Simulation summary

AgMg2InTe4 (space group I-42m), holes by HSE06 with spin–orbit coupling -> Seebeck coefficient at 600 K (doping 1e+18 per cm³) 598 μV/K, Seebeck coefficient at 600 K (doping 1e+19 per cm³) 400 μV/K, Seebeck coefficient at 600 K (doping 1e+20 per cm³) 212 μV/K, Seebeck coefficient at 600 K (doping 1e+21 per cm³) 76 μV/K
rhombohedral BiAlO3 by r²SCAN -> quadrupole coupling size (Al) 1.54 MHz, highest NQR line (Al) 0.462 MHz, field gradient Vzz (O) -2.61 ×10²¹ V/m², field gradient's asymmetry (O) 0.36, quadrupole coupling size (O) 1.62 MHz, highest NQR line (O) 0.474 MHz
TeSe2 (space group No. 5), V_Se^{0} center, selenium-rich environment by r²SCAN+rVV10 -> unrelaxed formation energy 1.49 eV, change of net moment 0.0 μB
La3NiIr2Zn3 (space group No. 189) by r²SCAN -> interband ε2 (0.5 eV) 79, interband ε2 (0.75 eV) 42, interband ε2 (1 eV) 38, interband ε2 (1.25 eV) 37, interband ε2 (1.5 eV) 25, interband ε2 (2 eV) 25
ullmannite-type IrSbSe (space group P213), Br on Se's site by r²SCAN with HSE06 band edges (remark: further charges may be stable) -> transition level above valence band (+1/0) 1.87 eV, transition level below conduction band (+1/0) 0.04 eV
Cs2Ag2MnCl6 (space group No. 12) by r²SCAN+U+rVV10 shifted to the HSE06 gap -> refractive index at long wavelengths 1.80, electronic permittivity 3.25, refractive index at 589 nm 1.84, birefringence at long wavelengths 0.055, birefringence at 589 nm 0.059, Abbe number 28
Pt2SnSe6 (space group No. 12), evaluated at temperature T = 600 K by r²SCAN+rVV10 -> lattice thermal conductivity within one 100 nm grain (a) 0.71 W/(m K), lattice thermal conductivity within one 100 nm grain (b) 9.7 W/(m K), lattice thermal conductivity within one 100 nm grain (c) 5.2 W/(m K)
N2Se3O (space group No. 9) by HSE06+D3(BJ) -> computed band gap 2.35 eV
Nb5Mo4Au (space group No. 123) by r²SCAN -> unscreened plasma energy of free electrons 4.78 eV, least unscreened plasma energy over polarisations 4.44 eV, lowest plasmon 11.29 eV, plasmonic quality −ε1/ε2 at 633 nm 0.31, sunlight absorbed by an opaque piece 34 %, daylight through a 10 nm film 18 %
Cu4Al7SiO16 (space group No. 10) by r²SCAN+U (remark: the magnetic order is undecided) -> net magnetic moment 0.11 μB/atom
HoIr3Ge7 (space group No. 167), (21-31) slab by r²SCAN+rVV10 (remark: perhaps lowered by a distortion) -> surface energy 1.56 J/m2
KHS4 (space group No. 2) by r²SCAN+rVV10 -> distance to the next valence band 0.31 eV
BSeF (space group No. 11) by r²SCAN+rVV10 -> electron density of states mass 2.3 m_e, effective density of conduction states at 300 K 8.6e+19 per cm³, distance to the next conduction band 2.31 eV, hole mass 0.76 m_e, hole density of states mass 2.3 m_e, effective density of valence states at 300 K 8.7e+19 per cm³
AcCu3 (space group No. 194), (10-10) slab by r²SCAN -> work function 2.60 eV
TlCuZrSe3 (space group No. 63) by r²SCAN -> mean phonon frequency (Tl) 38 cm-1, mean phonon frequency (Cu) 124 cm-1, mean phonon frequency (Zr) 133 cm-1, mean phonon frequency (Se) 143 cm-1
CaPdO3 (space group No. 63) by r²SCAN -> formation energy -1.69 eV/atom
LaAuSb2 (space group No. 129) by r²SCAN -> superconducting temperature at other mu star (0.10) 0.47 K, superconducting temperature at other mu star (0.16) 0.00 K
NiRhCu6 (space group No. 123) by r²SCAN -> shear modulus 49.5 GPa, Young's modulus 136 GPa, Poisson ratio 0.38, density 9.68 g/cm³, hydrostatic bulk modulus 183 GPa, universal anisotropy index 3.7
MgIrZn (space group No. 74) by r²SCAN -> mean Bader basin volume (Mg) 6.0 Å³, mean Bader basin volume (Ir) 27.0 Å³, mean Bader basin volume (Zn) 14.0 Å³
Bi4SnTe7 (space group No. 164) by HSE -> computed band gap 0.67 eV
RuCuP (space group No. 31) by r²SCAN -> quadrupole coupling size (Cu) 19.0 MHz, highest NQR line (Cu) 9.53 MHz, field gradient Vzz (P) -2.57 ×10²¹ V/m², field gradient's asymmetry (P) 0.66
CeAgPb (space group P63mc) by r²SCAN -> mean Bader basin volume (Ce) 23.5 Å³, mean Bader basin volume (Ag) 24.7 Å³, mean Bader basin volume (Pb) 32.2 Å³
Ba2SrSeO6 (space group No. 225), V_Sr center, defect formation energy minimized over growth conditions by r²SCAN with HSE06 band edges -> formation energy with Fermi level at valence band top (charge -2) 4.68 eV
CoRhIr4 (space group No. 59) by r²SCAN -> sizes of spin moments (with spin-orbit coupling, Co) 1.92 μB